Calculated properties

TiZnCsOF5 in #74
functional: r²SCAN
quadrupole coupling size (Zn): 11.2 MHz
highest NQR line (Zn): 3.22 MHz
field gradient Vzz (Ti): -11.3 ×10²¹ V/m²
field gradient's asymmetry (Ti): 0.02
quadrupole coupling size (Ti): 67.7 MHz
highest NQR line (Ti): 14.5 MHz

Si6GeCSn4 in #5
functional: TPSS
density of states within about 0.4 eV of the Fermi level: 0.137 states/eV per atom

R-3m HgIn (11-20) deposited on F-43m BP (100)
functional: r2SCAN+rVV10
shortest distance across: 2.32 Å
interface dipole: -1.35 eV

calcium hafnate in #140
functional: r²SCAN
electron density of states mass: 1.7 m_e
effective density of conduction states at 300 K: 5.7e+19 per cm³
distance to the next conduction band: 0.00 eV
hole mass: 1.2 m_e
hole density of states mass: 5.9 m_e
effective density of valence states at 300 K: 3.6e+20 per cm³

amorphous Hf52Al35Ti13 oxide
functional: r2SCAN+rVV10
remark: a learned potential made the glass
mean Born charge (Al): 3.04 e
mean Born charge (Hf): 4.93 e
mean Born charge (O): -2.32 e
mean Born charge (Ti): 4.63 e

4H-silicon carbide, nitrogen-carbon pair (N_i–C_i)
functional: HSE
remark: N_i can rearrange into a lower defect
binding energy (positive if they attract) (Fermi level at the valence band's top): 2.47 eV
binding energy (positive if they attract) (Fermi level at mid-gap): 4.54 eV
binding energy (positive if they attract) (Fermi level at the conduction band's bottom): 1.89 eV
binding energy (positive if they attract) (between neutral defects): 3.30 eV

Ag5Ni in #65
functional: optB88-vdW
remark: doubtful: it includes the strain energy of another functional's geometry
formation energy: 0.14 eV per atom

Ti2Ge3Si in C2221
functional: r²SCAN
remark: metallic, and in good metals electrons carry most of the heat
electronic thermal conductivity by Wiedemann Franz at 300 K: 53 W/(m K)
bulk over shear modulus: 1.30
longitudinal sound speed: 6.49 km/s
transverse sound speed: 4.00 km/s
mean sound speed: 4.41 km/s
Debye temperature: 529 K
minimum lattice thermal conductivity: 1.3 W/(m K)

AlPt2MgCd in #119
functional: SevenNet-0 (machine-learned potential)
lowest optical phonon at the zone centre (negative if imaginary): 38.03 cm⁻¹

MnLiAs in #129
functional: r²SCAN
mean field temperature: 1090 K
Curie Weiss temperature: -2200 K
magnon bandwidth: 123 meV
slowest magnon speed: 9.9 km/s

Y2GeTaN5 in #36
functional: HSE06 with spin–orbit coupling
undoped Seebeck coefficient (600 K): -388 μV/K
undoped Seebeck coefficient (900 K): -315 μV/K

MgZnF4 in Pnc2
functional: r²SCAN
elastic constant (C11): 174 GPa
elastic constant (C12): 85.9 GPa
elastic constant (C13): 71.6 GPa
elastic constant (C22): 135 GPa
elastic constant (C23): 88.2 GPa
elastic constant (C33): 157 GPa

HgMg2Se3 in #9
functional: r2SCAN+rVV10 and r2SCAN
remark: signs depend on the cell's orientation
piezoelectric strain coefficient (d11): 4.8 pC/N
piezoelectric strain coefficient (d12): -4.7 pC/N
piezoelectric strain coefficient (d13): -0.1 pC/N
piezoelectric strain coefficient (d15): 7.4 pC/N
piezoelectric strain coefficient (d24): 8.9 pC/N
piezoelectric strain coefficient (d26): -8.4 pC/N

PuKO3Cl in #63
functional: r2SCAN+U
field gradient Vzz (K): -1.29 ×10²¹ V/m²
field gradient's asymmetry (K): 0.37
quadrupole coupling size (K): 1.88 MHz
highest NQR line (K): 0.961 MHz
field gradient Vzz (Cl): -4.34 ×10²¹ V/m²
field gradient's asymmetry (Cl): 0.63

zinc-blende manganese sulfide
functional: r²SCAN
gap slope with pressure: -64.3 meV/GPa
calculated gap slope with log volume: 3.85 eV
calculated least direct gap slope with log volume: 3.20 eV
log moment slope with log volume: 0.26
hydrostatic bulk modulus: 59.9 GPa
expt.: MnS (Fm-3m): bulk modulus = 72 GPa

boron phosphide in #186
functional: a fit to the RPA's screening (on r2SCAN's bands)
inverse range of the screening: 1.41 Å⁻¹

Ir5Sr2Ge4 in #69, neutral strontium vacancy, 33-atom host supercell
functional: r²SCAN
mean outward shift of the defect site's first shell of neighbours: -0.045 Å
largest shift of a host atom: 0.351 Å

Au3CaSi in #129
functional: r²SCAN
permittivity at 633 nm (ε1): -9.3
permittivity at 633 nm (ε2): 13

Rb2Se3 in #36
functional: r2SCAN+rVV10
electrons per atom (filled shells, Rb 4p): 6.0
band centre from the valence band top (filled shells, Rb 4p): -10.82 eV
electrons per atom (filled shells, Se 4p): 4.6
band centre from the valence band top (filled shells, Se 4p): -2.21 eV

Hf2ZrCr2N5 in R-3m, neutral N interstitial, 40-atom cell
functional: HSE
net spin moment of the cell: 21.94 μB
largest spin moment on one atom: 2.571 μB

Y4CdSe7 in #8, lattice parameters set to MgY4Se7 values
functional: HSE
calculated band gap: 1.46 eV

BaZr(AsO4)2 in P-3
functional: r²SCAN
electrons per atom (filled shells, As 4p): 1.2
band centre from the valence band top (filled shells, As 4p): -4.47 eV
electrons per atom (filled shells, O 2p): 5.0
band centre from the valence band top (filled shells, O 2p): -2.13 eV

RbFeMo2O8 in P-3m1
functional: rev-vdW-DF2
formation energy: -1.97 eV per atom

ZnCa2Si2 in #12
functional: r²SCAN
formation energy: -0.50 eV per atom